Computed values

Compound & Symmetry & Functional & Result \\
\hline
6H-cadmium iodide & #156 & LDA & unit cell volume 307.7 Å³; number of formula units Z 3 \\
HfZrV2Si2 & #107 & PBEsol & unit cell volume 189.0 Å³; number of atoms in the cell 12 \\